Simulation summary

## LiCd<sub>2</sub>In<sub>5</sub>As<sub>4</sub>Te<sub>4</sub> in P-42<sub>1</sub>m, No. 113
r2SCAN results
calculated density: 5.39 g/cm³
energy above the convex hull of competing phases: 23 meV atom⁻¹
cohesive energy E<sub>c</sub>: 2.78 eV atom⁻¹

## BiSeCl in P3m1
HSE06+D3 results
calculated density: 5.881 g/cm³
⟨d<sub>NN</sub>⟩: 2.857 Å
a-axis lattice constant: 4.098 Å
c: 6.278 Å
average of the 6 shortest interatomic distances from the Bi site: 2.874 Å

## Ge-Te-As glass (39 at.% Te and 20 at.% As, balance Ge)
r²SCAN+rVV10 results
remark: a learned potential made the glass
mass density (ρ): 5.33 g/cm³

## Mn7Co in Im-3m
r2SCAN results
calculated density: 6.58 g/cm³
energy above the convex hull of competing phases: 66 meV atom⁻¹
cohesive energy E<sub>c</sub>: 3.43 eV atom⁻¹
density of states at the Fermi level: 0.84 per eV per atom

## amorphous In66Zn34 oxide
r²SCAN+rVV10 results
remark: a learned potential made the glass
mass density (ρ): 6.457 g/cm³
E: 95.040 GPa
mean cation coordination number: 5.016
mean bond distance: 2.108 Å
formation energy relative to the pure elements: -1.698 eV atom⁻¹

## NaY<sub>3</sub>FeOs<sub>3</sub>O<sub>14</sub> in R-3m, No. 166
r²SCAN+U results
calculated density: 7.19 g/cm³
energy above the convex hull of competing phases: -14 meV atom⁻¹

## non-crystalline Ca<sub>7</sub>Zr<sub>3</sub>
r2SCAN results
remark: a learned potential made the glass; the alloy has partly unmixed
mass density (ρ): 2.48 g/cm³

## amorphous Ge30As5Se65
r²SCAN+rVV10 results
remark: a learned potential made the glass
mass density (ρ): 4.15 g/cm³